First-principles data

1. monoclinic B2 Cs1 H1 O9 P2 (P2₁/c, monoclinic): r²SCAN hull distance 0.0 meV/atom, energy of cohesion 5.56 eV/atom, D_calc 3.18 g cm⁻³; vs experimental value: Cs(B2P2O8(OH)) (phase not stated): density 3.189 g/cm³ (monoclinic, X-ray density)
2. X1-Nd₂SiO₅: r²SCAN (remark: 4f levels left out) hull distance 0.0 meV/atom, D_calc 5.95 g cm⁻³
3. monoclinic C₁₅H₂₁BrO (P2₁, monoclinic): r2SCAN+rVV10 hull distance 145 meV/atom, energy of cohesion 4.56 eV/atom, D_calc 1.57 g cm⁻³
4. C6H4CuN4O2 (P21/c): r2SCAN+rVV10 hull distance 313 meV/atom, energy of cohesion 5.07 eV/atom, D_calc 2.15 g cm⁻³
5. rhombohedral Ba3 K1 Np1 S6 (R3̄c, rhombohedral): r2SCAN+rVV10 hull distance 1 meV/atom, energy of cohesion 4.91 eV/atom, D_calc 4.61 g cm⁻³, formation energy E_f calculated with spin–orbit coupling (SOC) -2.086 eV/atom
6. Tl3PaV2S6 (C2/m): r²SCAN hull distance 1 meV/atom, energy of cohesion 4.48 eV/atom, D_calc 6.88 g cm⁻³, formation energy E_f calculated with spin–orbit coupling (SOC) -1.138 eV/atom
7. monoclinic Al2 Ca3 O8 Ti1 (P2₁, monoclinic): r²SCAN hull distance 0.0 meV/atom, energy of cohesion 6.28 eV/atom, D_calc 3.68 g cm⁻³
8. tetragonal La2 Mn1 O2 Se2 (P4̄m2, tetragonal): r²SCAN hull distance 0.0 meV/atom, energy of cohesion 5.84 eV/atom, D_calc 5.81 g cm⁻³
9. rhombohedral Ca1 O3 Zr1 (R3̄, rhombohedral): r²SCAN hull distance 17 meV/atom, energy of cohesion 6.84 eV/atom, D_calc 4.36 g cm⁻³; vs experimental value: Ca1 O3 Zr1 (perovskite type, Pnma): density 4.621 g/cm³ (X-ray cell volume)
10. KMgBe2F8 (P-1): r²SCAN hull distance 62 meV/atom, energy of cohesion 4.64 eV/atom, D_calc 2.64 g cm⁻³
11. monoclinic As1 Te1 (C2, monoclinic): r2SCAN+rVV10 hull distance 98 meV/atom, energy of cohesion 2.69 eV/atom, D_calc 5.25 g cm⁻³, formation energy E_f calculated with spin–orbit coupling (SOC) 0.092 eV/atom
12. C18H16BrFO2 (P1): r2SCAN+rVV10 hull distance 222 meV/atom, energy of cohesion 5.00 eV/atom, D_calc 1.57 g cm⁻³
13. orthorhombic Cu1 Na1 S3 Zr1 (Cmcm, orthorhombic): r²SCAN hull distance 0.0 meV/atom, energy of cohesion 4.67 eV/atom, D_calc 3.87 g cm⁻³
14. weberite Na₂CuInF₇: r²SCAN hull distance 2 meV/atom, energy of cohesion 3.96 eV/atom, D_calc 4.17 g cm⁻³
15. triclinic C₁₂H₈I₄N₂O₂Ru (P1̄, triclinic): r2SCAN+rVV10 hull distance 183 meV/atom, energy of cohesion 4.97 eV/atom, D_calc 2.97 g cm⁻³, formation energy E_f calculated with spin–orbit coupling (SOC) -0.179 eV/atom
16. rhombohedral Eu2 I6 Pb1 (R3̄m, rhombohedral): r2SCAN+rVV10 hull distance 7 meV/atom, energy of cohesion 3.32 eV/atom, D_calc 5.44 g cm⁻³, formation energy E_f calculated with spin–orbit coupling (SOC) -1.431 eV/atom
17. tetragonal Co1 Ga2 S4 (I4̄2m, tetragonal): r²SCAN hull distance 6 meV/atom, energy of cohesion 3.91 eV/atom, D_calc 3.77 g cm⁻³
18. YBiO3 (R3c): r²SCAN hull distance 65 meV/atom, energy of cohesion 5.52 eV/atom, D_calc 7.23 g cm⁻³, formation energy E_f calculated with spin–orbit coupling (SOC) -2.444 eV/atom
19. monoclinic I8 Na2 Np1 Pb1 (P2/m, monoclinic): r2SCAN+U hull distance 55 meV/atom, D_calc 4.82 g cm⁻³
20. triclinic Al3 Cu1 Se5 (P1, triclinic): r²SCAN hull distance 2 meV/atom, energy of cohesion 3.93 eV/atom, D_calc 4.25 g cm⁻³
21. CsTlSiS3 (P-1): r2SCAN+rVV10 hull distance 0.0 meV/atom, energy of cohesion 3.90 eV/atom, D_calc 4.33 g cm⁻³, formation energy E_f calculated with spin–orbit coupling (SOC) -1.012 eV/atom
22. orthorhombic La1 O7 Ta1 Y2 (Cmcm, orthorhombic): r²SCAN hull distance 0.0 meV/atom, energy of cohesion 7.36 eV/atom, D_calc 6.68 g cm⁻³, formation energy E_f calculated with spin–orbit coupling (SOC) -3.721 eV/atom
23. monoclinic Ba2 O6 Pa1 Pu1 (P2₁/c, monoclinic): r2SCAN+U hull distance 0.0 meV/atom, D_calc 8.06 g cm⁻³; vs experimental value: Ba2 O6 Pa1 Pu1 (cubic, Fm-3m): density 8.34 g/cm³
24. monoclinic O11 Se3 V2 (P2₁/c, monoclinic): r²SCAN hull distance 0.0 meV/atom, energy of cohesion 4.50 eV/atom, D_calc 3.86 g cm⁻³
25. triclinic C₂₂H₂₄N₂O₈ (P1̄, triclinic): r2SCAN+rVV10 hull distance 156 meV/atom, energy of cohesion 4.98 eV/atom, D_calc 1.48 g cm⁻³
26. triclinic C₁₆H₂₀FeLiN (P1̄, triclinic): r2SCAN+rVV10 hull distance 172 meV/atom, energy of cohesion 4.69 eV/atom, D_calc 1.51 g cm⁻³
27. monoclinic Cl6 Na2 Ru1 (P2₁/c, monoclinic): r²SCAN hull distance 0.0 meV/atom, energy of cohesion 3.16 eV/atom, D_calc 2.82 g cm⁻³
28. tetragonal Ba2 Cu2 La2 O11 Ti2 (P4/mmm, tetragonal): r²SCAN hull distance 0.0 meV/atom, energy of cohesion 6.13 eV/atom, D_calc 6.44 g cm⁻³
29. orthorhombic Fe1 La2 O7 Sb1 (Imma, orthorhombic): r2SCAN+U hull distance 18 meV/atom, D_calc 6.36 g cm⁻³, formation energy E_f calculated with spin–orbit coupling (SOC) -2.735 eV/atom
30. SrLaCoRuO6 (Pc): r2SCAN+U hull distance 0.0 meV/atom, D_calc 6.49 g cm⁻³
31. K3Mg2USe6 (C2/m): r2SCAN+rVV10 hull distance 0.0 meV/atom, energy of cohesion 3.89 eV/atom, D_calc 4.56 g cm⁻³, formation energy E_f calculated with spin–orbit coupling (SOC) -1.513 eV/atom
32. rhombohedral Al1 As6 Nb3 O24 (R3, rhombohedral): r²SCAN hull distance 0.0 meV/atom, energy of cohesion 5.13 eV/atom, D_calc 3.72 g cm⁻³